DFT results

FeNiGaAl in F-43m by r2SCAN meta-GGA → average QTAIM atomic volume of Fe 14.5 Å3, average QTAIM atomic volume of Ni 14.7 Å3, average QTAIM atomic volume of Ga 12.6 Å3, average QTAIM atomic volume of Al 6.2 Å3
NiRh₄In₃ in Im3̄m, double counting: fixed, bands: r2scan, kelvin: 600 by r2SCAN+DMFT at 600 K with a fixed double counting → spectral weight on magnetic ions normalised to the total at the poorer edge of the DMFT energy gap, assigned 0 if there is no gap or a broad band sets it 0.00 %
BaLa2(Te3O8)(TeO3)2 in C2/c by r2SCAN meta-GGA → u_rms(Te) along a at 298 K 0.089 Å, rms displacement of Te along the b axis at 298 K 0.092 Å, root-mean-square displacement of tellurium along the c axis at 298 K 0.096 Å, u_rms(O) along a at 298 K 0.116 Å, rms displacement of O along the b axis at 298 K 0.137 Å, root-mean-square displacement of oxygen along the c axis at 298 K 0.112 Å
HfMoN in P4/nmm by r2SCAN meta-GGA → bandgap calculated with spin–orbit coupling (SOC) 0.00 eV
Ni₂Ga₂Sn in P3̄m1 by r2SCAN meta-GGA (remark: metallic, and in good metals electrons carry most of the heat) → Wiedemann–Franz electronic thermal conductivity at 300 K 65 W/mK, bulk/shear modulus ratio 2.35, vl 4.86 km/s, shear sound velocity 2.53 km/s, average sound velocity 2.83 km/s, Debye temperature 341 K, minimum lattice thermal conductivity 0.90 W/mK
Tl₂ZrW₃O₁₂ in R3̄m by r2SCAN meta-GGA → V/N 15.8 Å³/atom
NaNbS₂ in P6₃/mmc, at a temperature of 300 K by r2SCAN meta-GGA → median phonon mean free path for heat conduction 37 nm, median group speed of heat-conducting phonon modes 3.2 km/s, τ_median of heat-conducting phonons 11 ps
La2Ce2O5Se2 in I4/mmm by r2SCAN meta-GGA → convex hull distance ΔE_hull 87 meV per atom, cohesive energy (E_coh) 6.45 eV per atom, D_calc 5.74 g/cm3
Rh₄GaGe₃ in R3 by r2SCAN meta-GGA → imaginary part of the interband dielectric function at 3 eV 14, imaginary part of the interband dielectric function at 5 eV 11
Ba₄YCuW₂O₁₂ in P4/mmm, hole-type charge carriers by r2SCAN + spin-orbit coupling (remark: The undoped crystal's own electrons and holes change the coefficient by 10 μV/K or more up to 10²⁰ per cm³ at 300 K, up to 10²¹ at 600 K and up to 10²¹ at 900 K, and the second set's often at heavier doping and lower temperature too. Those values, of which some even have their sign reversed, hang on the gap, and on giving electrons and holes the same relaxation time. r2SCAN usually makes a gap too narrow. HSE06 gives these bands a gap of 1.37 eV) → Seebeck coefficient at 900 K and a carrier concentration of 1e+18 cm⁻³ -55 μV K⁻¹, Seebeck coefficient at 900 K and a carrier concentration of 1e+19 cm⁻³ -52 μV K⁻¹, Seebeck coefficient at 900 K and a carrier concentration of 1e+20 cm⁻³ -22 μV K⁻¹, Seebeck coefficient at 900 K and a carrier concentration of 1e+21 cm⁻³ 128 μV K⁻¹
antiperovskite Ni₃CdN (1 1 0), top layer a half layer of Ni, then NiCdN by r2SCAN meta-GGA → direction-averaged surface stress (tensile positive) 1.7 N/m
Zr2PdAl3 in R-3m, Nb substituting for Zr, 1 in 8 by DFT (PBEsol) → substitution energy E_sub 0.53 eV
YF₃ (yttrium fluoride) in P3̄c1, Y self-interstitial (Yᵢ), optimal growth conditions for forming the defect by r2SCAN with HSE06 band edges → defect formation energy E^f for a mid-gap Fermi level -1.53 eV
GaTe (gallium telluride) in R3̄m, hole-type charge carriers by r2SCAN + spin-orbit coupling (remark: The undoped crystal's own electrons and holes change the coefficient by 10 μV/K or more up to 10¹⁸ per cm³ at 600 K and up to 10¹⁹ at 900 K, and the second set's often at heavier doping and lower temperature too. Those values, of which some even have their sign reversed, hang on the gap, and on giving electrons and holes the same relaxation time. r2SCAN usually makes a gap too narrow. HSE06 gives these bands a gap of 0.69 eV) → Seebeck coefficient at 600 K and a carrier concentration of 1e+18 cm⁻³ 200 μV K⁻¹, Seebeck coefficient at 600 K and a carrier concentration of 1e+19 cm⁻³ 245 μV K⁻¹, Seebeck coefficient at 600 K and a carrier concentration of 1e+20 cm⁻³ 99 μV K⁻¹
C₃H₁₂Ga₂N₂Se₇ in P2₁ by r2SCAN+rVV10 → convex hull distance ΔE_hull 16 meV per atom, cohesive energy (E_coh) 3.62 eV per atom, D_calc 3.40 g/cm3
SrHfN2 in P4/nmm by DFT (PBEsol) → V/N 16.4 Å³/atom
Fm-3m CaO(100) on Pna21 CdP2(100) by r2SCAN+rVV10 → ideal work of separation 0.571 J/m², shortest distance across the interface 2.26 Å, interface dipole Δ -1.07 eV
CaInSb in P6₃/mmc, 2 GPa by r2SCAN+SOC → DOS within ~0.2 eV of EF 0.449 states/eV per atom
B-niobium pentoxide, neutral missing Nb atom (v(Nb)), in the niobium-rich limit by r2SCAN meta-GGA → formation energy before geometry optimization 19.13 eV, total magnetic moment change ΔM 1 μ_B
Sc₂Ir₅Sn in Pbam by r2SCAN meta-GGA → σ_abs/V for a small spherical nanoparticle in water at λ = 400–700 nm 8.2 μm²/μm³, σ_abs/V for a small spherical nanoparticle in water at λ = 700–1350 nm 4.1 μm²/μm³
Ga₃PSe₃ in Pmn2₁ by r2SCAN+rVV10 → modulus of rigidity 30 GPa, Young's modulus (Y) 75 GPa
MnRu₃Ga₂ in Cmmm by r2SCAN meta-GGA → real part of the dielectric function at 633 nm 1.4, ε2 at 633 nm 16
Cs5InCl6 in C2/m by r2SCAN+rVV10 shifted to the HSE06 gap → energy at which direct absorption first reaches 1 per micrometre 4.89 eV, calculated E_onset − Eg 0.01 eV, energy at which direct absorption first reaches 10 per micrometre 4.98 eV, α_dir(589 nm) 0.00 per μm, ideal solar cell efficiency for a 0.5 μm thick absorber with direct absorption only 0.0 %
CsNa2LaCl6 in R3 by r2SCAN+rVV10 shifted to the HSE06 gap → long-wavelength index of refraction 1.63, optical dielectric constant 2.64, real part of the complex refractive index at 589 nm 1.64, long-wavelength birefringence 0.006, birefringence at 589 nm 0.006, Abbe no. 50